Calculations on Mn3RhSe6 (R3) with r2SCAN yield a Drude plasma energy ħΩ_p of 1.54 eV, a root mean square (RMS) electron velocity on the Fermi surface of 2.65 ×10⁵ m/s, a figure of merit ρ0λ of 60.2 ×10⁻¹⁶ Ω m², a minimum plasma frequency of 1.51 eV, a max. plasma freq. of 1.59 eV and a best-axis ρλ of 58.4 ×10⁻¹⁶ Ω m².